Simulation summary

As1 Ca1 Ni1 [P6₃/mmc] / r2SCAN / magnetization M: 0.07 μ_B/atom
S1 Sb3 Zr5 [P6₃/mcm] / r2SCAN / abs(C_Q) for S: 4.60 MHz / highest S NQR frequency: 2.30 MHz
Co2 Cu1 Y1 [R3̄m] / r2SCAN / magnetization M: 0.58 μ_B/atom
C₇H₆CdN₄S₂ [P2₁/c] / r²SCAN+rVV10 / K/G: 2.14 / longitudinal sound velocity: 3.66 km s⁻¹ / shear sound velocity: 1.96 km s⁻¹ / average acoustic velocity: 2.19 km s⁻¹ / Debye temperature θ_D: 280 K / minimum lattice thermal conductivity κ_min: 0.78 W/(m·K)
palladium diphosphide [C2/c], at 600 kelvin / r2SCAN / phonon frequency at which cumulative κ_lat reaches 50% of the total: 66 cm⁻¹ / phonon frequency at which cumulative κ_lat reaches 90% of the total: 157 cm⁻¹
tetragonal Nb₂₁S₈(100)/orthorhombic YBO₃(100) / r²SCAN+rVV10 / shortest distance across the interface: 2.11 Å / interface dipole potential step ΔV: 1.25 eV
C3 Nb4 V2 [P3̄m1] / PET-OMAD-S (machine-learned potential) (remark: doubtful: the cell is unstable against strain in DFT) / Hill-averaged shear modulus G_H: 52.67 GPa / modulus of elasticity (Hill average): 145.1 GPa / stiffness matrix element C11: 368.4 GPa / stiffness matrix element C12: 108.8 GPa / stiffness matrix element C13: 118.8 GPa / stiffness matrix element C33: 340.7 GPa
rutile SnO2 [P42/mnm], -1% uniaxial strain along [001] / r2SCAN / softest optical mode frequency at q = 0 (negative if unstable): 115.8 cm⁻¹
Cr1 Ga1 Ge1 O6 [P4₂nm] / r²SCAN+U (remark: may be too low, without LO-TO splitting) / largest phonon frequency in the Brillouin zone: 797 cm⁻¹
Al3 In2 N2 Sb3 [Cm] / PET-OMat-S (machine-learned potential) / volume: 23.0 Å3/atom
Nb1 Pt1 Ta3 [P2₁/m] / r2SCAN / worst-axis resistivity scaling figure of merit ρ_0 × λ: 18.4 ×10⁻¹⁶ Ω m²
Bi6 S2 Se4 Te3 [Cm] / HSE06+D3 / enthalpy of mixing ΔH_mix from the R3̄m end members Bi₂Se₂Te and Bi₂S₂Te: 0.772 meV per atom
Ga2 Mo3 Ti3 [R32] / r2SCAN / worst-axis resistivity scaling figure of merit ρ_0 × λ: 18.3 ×10⁻¹⁶ Ω m² / spin polarization P of the electric current: 3 %
BiInO4 [Cmmm] / r²SCAN+rVV10 / theoretical band gap E_g: 0.00 eV
α-quartz silicon(IV) oxide [P3₂21], (Naᵢ–Zr_Si) defect complex / HSE06 (remark: shallow levels aren't counted) / highest charge state in which the defect is stable: 1 e
MnIr6Al5 [Cmmm] / r2SCAN / worst-axis resistivity scaling figure of merit ρ_0 × λ: 27.5 ×10⁻¹⁶ Ω m² / spin polarization P of the electric current: -4 %